Ca₃HfO₇Sn in I4mm by G0W0+BSE → 589 nm refractive index with excitonic contributions included 2.034
NbTi₆Zn₅ in Cmmm by r²SCAN → ρλ along the worst axis 55.8 ×10⁻¹⁶ Ω m²
SrSc2F8 in C2/m, Sc vacancy, in the growth that favours it most by r2SCAN with HSE06 band edges (remark: further charges may be stable) → midgap formation energy -0.64 eV
ordered Cs₂MgSn₀.₅Si₀.₅ in Amm2 by PBEsol (remark: without LO-TO splitting) → top zone-centre optical mode 349 cm-1